Simulation summary

Compound  Symmetry  Theory  Result
CaCuAs  P4/nmm  HSE06  unit cell volume 118.3 Å³; number of atoms in the cell 6; volume per atom 19.72 Å³
Zr₅AlSn₃  P6₃/mcm  LDA  unit cell volume (18 atoms) 366.8 Å³